Within r2SCAN+U, PtCo<sub>2</sub>O<sub>5</sub> (C2/c) is found to have a unit cell volume of 334.7 Å³ and a number of atoms in the cell of 32. BiIn<sub>2</sub>NiPd (P3m1) was studied in PET-OMat-S (machine-learned potential), where its unit cell volume (Z = 1) equals 106.4 Å³. Within HISS, BiIn<sub>2</sub>Ni<sub>4</sub>Ti<sub>4</sub>Sb (I-4) is found to have a unit cell volume of 408.9 Å³ and a number of atoms in the cell of 24. Within GGA-PBEsol, orthorhombic Rb3KI4 (Cmmm, #65) is found to have a unit cell volume (16 atoms) of 754.3 Å³ and a volume per atom of 47.14 Å³. Pt<sub>7</sub>Fe<sub>3</sub> (C2/m) was studied in r²SCAN, where its unit cell volume (40 atoms) equals 583.2 Å³. Ca2FeO3Cl (P4/nmm) was studied in r²SCAN, where its unit cell volume equals 200.8 Å³ and its number of formula units Z equals 2. Ru<sub>2</sub>MgGe<sub>2</sub> (I4/mmm) was studied in r²SCAN, where its unit cell volume equals 169.4 Å³ and its number of atoms in the cell equals 10. Tl<sub>2</sub>CsIF<sub>2</sub> (P2<sub>1</sub>/m) was studied in r2SCAN+rVV10, where its unit cell volume (12 atoms) equals 362.3 Å³.